PtSn4 [Ccce] by MACE-MPA-0 (machine-learned potential) -> conventional cell volume (Z = 4) 490.3 Å³
ordered Zr0.5Ti0.5Si2 [F222] by PBEsol -> conventional cell volume 362.1 Å³, number of atoms in the cell 24
TaMo4 [I4/mmm] by r2SCAN -> conventional cell volume 160.7 Å³, number of atoms in the cell 10, volume per atom 16.07 Å³
K4Al2Nb11O20F [I4/mmm] by r2SCAN -> conventional cell volume 981.2 Å³, number of formula units Z 2
GeScSbSe4 [I-4m2] by PET-OMat-S (machine-learned potential) -> conventional cell volume (Z = 2) 353.9 Å³
MnFePt [P3m1] by LDA -> conventional cell volume 35.11 Å³, number of atoms in the cell 3
rhombohedral tetracesium lead hexabromide by optB88-vdW -> conventional cell volume (hexagonal axes, Z = 6) 2781 Å³
Cr3Te4 [R-3m] by r²SCAN+rVV10 -> conventional cell volume (hexagonal axes, 21 atoms) 526.9 Å³, volume per atom 25.09 Å³
Pb4Hg2Se5Te [P-3m1] by BEEF-vdW -> conventional cell volume (12 atoms) 358.4 Å³
MnF3 (manganic fluoride) [P21/c] by r²SCAN+U -> conventional cell volume 200.8 Å³, number of formula units Z 4
Cd5Hg3S4Se4 [R3m] by r2SCAN -> conventional cell volume (hexagonal axes) 1316 Å³, number of formula units Z 3, volume per atom 27.42 Å³
SbNiO2F2 [C2/c] by PBE+U -> conventional cell volume 324.7 Å³, number of formula units Z 4
CdAl2Se4 [Fd-3m] by PBE -> conventional cell volume (Z = 8) 1315 Å³
FeTi3N3 [P4/mmm] by r2SCAN -> conventional cell volume (Z = 1) 69.30 Å³
Na3Cl2I [P-3m1] by PBE -> conventional cell volume 160.1 Å³, number of atoms in the cell 6
TiAuP [C2/m] by r²SCAN+rVV10 -> conventional cell volume 1562 Å³, number of atoms in the cell 96, volume per atom 16.27 Å³
MgZrNi2 [Fm-3m] by EAM (force field) -> conventional cell volume (Z = 4) 256.1 Å³
Zn4InGaO7 [P63/mmc] by SevenNet-0 (machine-learned potential) -> conventional cell volume (26 atoms) 320.2 Å³
NbW3CN3 [P3m1] by PBE -> conventional cell volume (8 atoms) 85.02 Å³
Ti3MoAl2 [Cmmm] by EAM (force field) -> conventional cell volume (24 atoms) 420.1 Å³, volume per atom 17.50 Å³
LiNiGeO4 [Imma] by r²SCAN+U -> conventional cell volume 268.8 Å³, number of formula units Z 4
RbMgP [P63/mmc] by PBE -> conventional cell volume 183.0 Å³, number of formula units Z 2, volume per atom 30.50 Å³
chalcopyrite CuInSe2 [I-42d] by PBEsol -> conventional cell volume (16 atoms) 386.1 Å³
RbLiI2 [Cmcm] by BEEF-vdW -> conventional cell volume 672.7 Å³, number of formula units Z 4, volume per atom 42.04 Å³
SrAgGa3 [I4mm] by r2SCAN -> conventional cell volume 213.1 Å³, number of formula units Z 2
ClO2F (chloryl fluoride) [Cc] by r²SCAN+rVV10 -> conventional cell volume (16 atoms) 244.8 Å³
SrRu2GeAs [I4mm] by r²SCAN+SOC -> conventional cell volume (10 atoms) 192.3 Å³
C2H6Mg [P21/c] by r²SCAN+D3(BJ)-ATM+SOC -> conventional cell volume (Z = 2) 150.9 Å³
double perovskite Cs2NaScBr6 by MS-B86bl -> conventional cell volume (Z = 4) 1506 Å³, volume per atom 37.65 Å³
KTlPb2S3 [C2] by r²SCAN+rVV10 -> conventional cell volume 828.2 Å³, number of atoms in the cell 28
InN (indium mononitride) [F-43m] by vdW-DF2 -> conventional cell volume (Z = 4) 137.3 Å³, volume per atom 17.16 Å³
Sr4P2O [Cmce] by r²SCAN+rVV10 -> conventional cell volume (Z = 4) 731.4 Å³, volume per atom 26.12 Å³